DFT results

LAK run on SnTe3 (space group P4/mmm) finished: volume = 34.5 Å³ per atom
rev-vdW-DF2 run on (SF3)(BF4) (space group Pnma) finished: density = 2.45 g/cm³, energy above competing phases = -47 meV/atom
HSE06 hybrid DFT run on Au1 Ir2 (space group I4/mmm, No. 139) finished: calculated band gap = 0.00 eV
HSE06 + spin-orbit coupling run on half-Heusler TiPdSn, n-type conduction finished: highest power factor over relaxation time (300 K) = 13 ×10¹⁰ W/(m K² s), highest power factor over relaxation time (600 K) = 33 ×10¹⁰ W/(m K² s), highest power factor over relaxation time (900 K) = 58 ×10¹⁰ W/(m K² s)
r2SCAN meta-GGA run on C3 Eu2 O9 (space group C2, No. 5) finished: effective density of valence states at 300 K = 2.6e+20 per cm³, distance to the next valence band of its spin = 0.02 eV, distance to the valence top of the other spin = 0.42 eV
r2SCAN meta-GGA run on KAg2PtF8 (space group P-1) finished: energy above hull = 54 meV/atom, cohesive energy = 3.32 eV/atom, density = 5.61 g/cm³, formation energy with spin-orbit coupling = -1.728 eV/atom
r2SCAN meta-GGA run on F6 Si1 Tl2 (space group Fm-3m, No. 225) finished: rms displacement along one axis at 0 K (Tl) = 0.047 Å, rms displacement along one axis at 0 K (Si) = 0.052 Å, rms displacement along one axis at 0 K (F) = 0.074 Å
HSE06 hybrid DFT run on Al5P3Se3 (space group Pmm2) finished: calculated band gap = 1.67 eV
r2SCAN meta-GGA run on Ga1 Sb1 Ta6 (space group Pm-3, No. 200) finished: states at the Fermi level = 1.27 per eV per atom
r2SCAN meta-GGA run on Al2 Ba1 Ga1 Pd2 (space group Cmcm, No. 63) finished: mean Bader basin volume (Ba) = 26.7 Å³, mean Bader basin volume (Pd) = 25.4 Å³, mean Bader basin volume (Ga) = 20.2 Å³, mean Bader basin volume (Al) = 11.8 Å³
r2SCAN meta-GGA run on HfZrTiNi2Pd2As4 (space group Pm) finished: electrons per atom (filled shells, Hf 5d) = 3.2, band centre from the Fermi level (filled shells, Hf 5d) = -3.21 eV, electrons per atom (filled shells, Zr 4d) = 3.1, band centre from the Fermi level (filled shells, Zr 4d) = -2.95 eV, electrons per atom (filled shells, Ti 3d) = 2.9, band centre from the Fermi level (filled shells, Ti 3d) = -2.33 eV
r2SCAN+rVV10 with HSE06 band edges run on Al1 P1 S4 (space group P-42c, No. 112), magnesium at the aluminum position (MgAl), in the growth that favours it most finished: formation energy with Fermi level at valence band top (charge +1) = 1.41 eV, formation energy with Fermi level at valence band top (charge 0) = 1.43 eV, formation energy with Fermi level at valence band top (charge -1) = 2.62 eV
r2SCAN meta-GGA run on Rb2BaThO4 (space group P2/m) finished: field gradient Vzz (Ba) = 22.8 ×10²¹ V/m², field gradient's asymmetry (Ba) = 0.76, quadrupole coupling size (Ba) = 130 MHz, highest NQR line (Ba) = 71.1 MHz, field gradient Vzz (Th) = 54.1 ×10²¹ V/m², field gradient's asymmetry (Th) = 0.21
r2SCAN meta-GGA run on Li1 Rh1 Sn4 (space group I4/mcm, No. 140) finished: reflectance (450 nm) = 59 %, reflectance (550 nm) = 60 %, reflectance (633 nm) = 63 %, reflectance (650 nm) = 63 %
r2SCAN meta-GGA run on Y2RuSn2 (space group Ibam) finished: states at Fermi level with spin-orbit coupling = 0.47 per eV per atom
HSE06 hybrid DFT run on Chevrel-phase BaMo6S8 finished: calculated least direct gap = 0.38 eV